At the r²SCAN+rVV10 level, InSbS2 (R-3m) shows an In-site Vzz of -0.45 ×10²¹ V/m², an EFG asymmetry parameter η at the In site of 0.00, an In NQCC (absolute value) of 8.48 MHz, a frequency of the uppermost In NQR line of 1.41 MHz, a Sb-site Vzz of 26.4 ×10²¹ V/m² and an EFG asymmetry parameter η at the Sb site of 0.00.
At the r2SCAN level, AlCdCuS3 (Cm, no. 8) shows a Cu-site Vzz of 2.25 ×10²¹ V/m², an EFG asymmetry parameter η at the Cu site of 0.54, a Cu NQCC (absolute value) of 12.0 MHz, a frequency of the uppermost Cu NQR line of 6.28 MHz, a Cd-site Vzz of -4.79 ×10²¹ V/m² and an EFG asymmetry parameter η at the Cd site of 0.15.
According to r2SCAN, CrWNb2 (P4/mmm, no. 123) has a Cr-site Vzz of 0.89 ×10²¹ V/m², an EFG asymmetry parameter η at the Cr site of 0.00, a Cr NQCC (absolute value) of 3.23 MHz and a frequency of the uppermost Cr NQR line of 1.61 MHz.
At the r2SCAN level, LaPdHg (P-62m) shows a La-site Vzz of -2.29 ×10²¹ V/m², an EFG asymmetry parameter η at the La site of 0.90, a La NQCC (absolute value) of 11.4 MHz and a frequency of the uppermost La NQR line of 2.23 MHz.
At the r2SCAN level, Ni2LaGe2 (P4/nmm, no. 129) shows a La-site Vzz of 3.52 ×10²¹ V/m², an EFG asymmetry parameter η at the La site of 0.00, a La NQCC (absolute value) of 17.5 MHz and a frequency of the uppermost La NQR line of 3.76 MHz.
At the r²SCAN+rVV10 level, SnBa2S5 (P21/c, no. 14) shows a Sn-site Vzz of 11.2 ×10²¹ V/m² and an EFG asymmetry parameter η at the Sn site of 0.18.
At the r2SCAN level, Be2(BO3)Br (R-3c) shows a Be-site Vzz of 0.48 ×10²¹ V/m², an EFG asymmetry parameter η at the Be site of 0.00, a Be NQCC (absolute value) of 0.613 MHz, a frequency of the uppermost Be NQR line of 0.306 MHz, a B-site Vzz of 2.59 ×10²¹ V/m² and an EFG asymmetry parameter η at the B site of 0.00.
At the r2SCAN level, Ru5NiSc2B2 (P4/mbm, no. 127) shows a Sc-site Vzz of -2.44 ×10²¹ V/m², an EFG asymmetry parameter η at the Sc site of 0.75, a Sc NQCC (absolute value) of 13.0 MHz, a frequency of the uppermost Sc NQR line of 2.61 MHz, a Ni-site Vzz of -4.19 ×10²¹ V/m² and an EFG asymmetry parameter η at the Ni site of 0.00.